First-principles data

MACE-MPA-0 (machine-learned potential) gives HfTi2B6 (P6/mmm) a cell volume of 81.70 Å³ and a number of formula units Z of 1. r2SCAN gives RaZnTe2 (Cmc21) a cell volume of 582.2 Å³ and a number of atoms in the cell of 16. PET-OMAD-S (machine-learned potential) gives VTi3Si4 (Pmmm) a cell volume (Z = 1) of 110.3 Å³. PBEsol predicts that SnGeO4 (P-421m) has a cell volume (12 atoms) of 129.4 Å³ and a volume per atom of 10.78 Å³. SevenNet-l3i5 (machine-learned potential) gives Pd2Pt8Rh (C2/m) a cell volume (22 atoms) of 341.6 Å³. r²SCAN+rVV10 predicts that In2TlRbSe4 (I422) has a cell volume of 459.4 Å³, a number of atoms in the cell of 16 and a volume per atom of 28.71 Å³. r2SCAN gives NiTiS2 (P-3m1) a cell volume (4 atoms) of 57.28 Å³. PBE+U predicts that Fe4ErBaO7 (P1) has a cell volume (Z = 1) of 185.8 Å³. r2SCAN gives Zn2AgMgY4 (R-3m) a cell volume (hexagonal axes) of 576.7 Å³ and a number of atoms in the cell of 24. rigid-ion Morse (force field) gives Ba4ZrTi3O12 (Im-3m) a cell volume of 531.0 Å³ and a number of formula units Z of 2. LDA predicts that GeBi2Te4 (R-3m) has a cell volume (hexagonal axes, 21 atoms) of 650.5 Å³. PBEsol gives MoMnNb4 (P2/m) a cell volume of 95.56 Å³ and a number of atoms in the cell of 6. PBEsol gives Sc4Ti4SiGe3 (I4mm) a cell volume of 429.3 Å³ and a number of formula units Z of 2. r²SCAN+rVV10 gives Ag2HgS2 (C2/m) a cell volume of 227.0 Å³ and a number of formula units Z of 2. vdW-DF-cx gives ZrSiS (P4/nmm) a cell volume (Z = 2) of 100.5 Å³. r²SCAN+SOC gives In2AlAg (Amm2) a cell volume (8 atoms) of 175.0 Å³. r²SCAN+U gives cavoite (V3CaO7) a cell volume (44 atoms) of 573.8 Å³. GFN1-xTB (tight binding) predicts that Pt8Bi (C2/m) has a cell volume (Z = 2) of 322.5 Å³. PET-MAD-S 1.6 (machine-learned potential) gives NbPbF6 (Fm-3m) a cell volume (32 atoms) of 702.2 Å³. r2SCAN predicts that Al3MgSr (I-4m2) has a cell volume (Z = 2) of 235.3 Å³. MACE-MPA-0 (machine-learned potential) gives ZrHf3Se8 (Pmmm) (remark: doubtful: it relaxed to a cell whose proportions differ from the given one's by over 8%) a cell volume of 277.1 Å³ and a number of formula units Z of 1. r2SCAN gives RuCo2Ni2 (R-3m) a cell volume (hexagonal axes) of 170.9 Å³, a number of formula units Z of 3 and a volume per atom of 11.39 Å³. r2SCAN gives CaPt(CN)2 (Imma) a cell volume of 409.4 Å³, a number of formula units Z of 4 and a volume per atom of 17.06 Å³. PBEsol gives Y2PdZnO6 (R-3) a cell volume (hexagonal axes, 30 atoms) of 346.3 Å³.